[r2SCAN meta-GGA] ScTiCu4ZnGa (space group P4/mmm): 400–700 nm absorption cross section per volume of a sphere in water in the small-particle limit = 16 μm²/μm³, 700–1350 nm absorption cross section per volume of a sphere in water in the small-particle limit = 6.5 μm²/μm³
[GFN1-xTB (tight binding)] B₂PN (space group I-42d): harmonic average of the effective mass of holes over crystal directions = 1.414 mₑ, G_VRH = 205.2 GPa, Young's modulus (Voigt–Reuss–Hill average) = 480.4 GPa, C11 = 462.4 GPa, C12 = 133.1 GPa